Simulation summary

crystal  space group  functional  remark  result
K2PdS2  Pbam  PBEsol  -  unit-cell volume 238.7 Å³; number of formula units Z 2
orthorhombic CaTiO3  Pnma  BEEF-vdW  -  unit-cell volume (Z = 4) 231.1 Å³; volume per atom 11.55 Å³
Cd-Pb-Bi compound CdPb2Bi2  I4/mmm  r²SCAN+rVV10  -  unit-cell volume (10 atoms) 358.9 Å³
Y-Au-Zn compound Y3Au4Zn2  Amm2  r2SCAN  -  unit-cell volume 374.6 Å³; number of atoms in the cell 18
SrAuAs (strontium gold arsenide)  P63/mmc  PET-OMAD-S (machine-learned potential)  -  unit-cell volume (6 atoms) 144.5 Å³
BaGe4O9  C2  HSE06  -  unit-cell volume 365.7 Å³; number of atoms in the cell 28
K2PtH4 (potassium platinum hydride)  P42/mnm  PET-MAD-S 1.6+D3(BJ) (machine-learned potential)  -  unit-cell volume 244.5 Å³; number of atoms in the cell 14
SbTe2  P-3m1  r²SCAN+rVV10  -  unit-cell volume (3 atoms) 95.19 Å³
Ni2Sc2Te5 (nickel scandium telluride)  R-3m  r²SCAN+rVV10  -  unit-cell volume (hexagonal axes) 2704 Å³; number of formula units Z 12
Cr-Al compound CrAl4  Im-3m  SCAN  -  unit-cell volume 179.8 Å³; number of formula units Z 2; volume per atom 17.98 Å³
ordered Sn0.25Si0.25Ge0.5  P3m1  PET-OMat-S (machine-learned potential)  -  unit-cell volume (4 atoms) 104.1 Å³
Sc2Cl3Br3  Pm  PET-MAD-S 1.6 (machine-learned potential)  -  unit-cell volume 246.0 Å³; number of formula units Z 1
Al4Te2SeS  P3m1  PET-MAD-S 1.6+D3(BJ) (machine-learned potential)  -  unit-cell volume 215.7 Å³; number of formula units Z 1
Ba-Mg-Pt compound BaMg2Pt  Cmcm  PBE  -  unit-cell volume 432.8 Å³; number of atoms in the cell 16
Mo3S4Se2  P3m1  rev-vdW-DF2  -  unit-cell volume 173.4 Å³; number of atoms in the cell 9; volume per atom 19.27 Å³
TaTe4S2  P1  r²SCAN+rVV10  -  unit-cell volume (Z = 6) 1259 Å³
HgB2C8N8  P-3m1  r²SCAN+D3(BJ)  -  unit-cell volume (Z = 1) 312.0 Å³
MnBiS2Cl  Pnma  r2SCAN  -  unit-cell volume 452.6 Å³; number of formula units Z 4
CaCoSn2O6 (calcium cobalt tin oxide)  C2/c  PBE+U  -  unit-cell volume (Z = 4) 530.0 Å³
HgNb4C2As  P-6m2  BEEF-vdW  -  unit-cell volume 122.4 Å³; number of formula units Z 1
Ba3O(TeO3)2  P-1  r2SCAN  -  unit-cell volume (Z = 2) 506.9 Å³
V-Pd-Ga compound VPdGa  P63/mmc  HSE06  not the ground state; doubtful  unit-cell volume (Z = 2) 84.33 Å³
YbHO2  P21/m  TPSS  -  unit-cell volume (Z = 2) 83.02 Å³; volume per atom 10.38 Å³
Lu12Ni5Ga2  Imm2  r2SCAN  -  unit-cell volume (Z = 2) 835.2 Å³
TiZr2O6  Immm  rigid-ion Morse (force field)  -  unit-cell volume 192.6 Å³; number of atoms in the cell 18; volume per atom 10.70 Å³
SrBaGe4Sb4  P2/m  PBEsol  -  unit-cell volume 283.3 Å³; number of formula units Z 1
ordered Hf0.5Ti0.5S2  P-4m2  vdW-DF  -  unit-cell volume (6 atoms) 122.5 Å³; volume per atom 20.41 Å³
GaVSe4 (gallium vanadium selenide)  Pnc2  PBEsol  -  unit-cell volume (12 atoms) 242.6 Å³
HfZrN2 (hafnium zirconium nitride)  P-6m2  PBEsol  -  unit-cell volume 46.33 Å³; number of formula units Z 1
GeSe2  I-42d  PET-MAD-S 1.6 (machine-learned potential)  -  unit-cell volume 336.5 Å³; number of formula units Z 4
Sr-Rh-Pd compound Sr4RhPd  C2/c  r2SCAN  -  unit-cell volume (24 atoms) 795.8 Å³
Ta8CsSi2Te8  P4/m  r²SCAN+rVV10  -  unit-cell volume (19 atoms) 512.8 Å³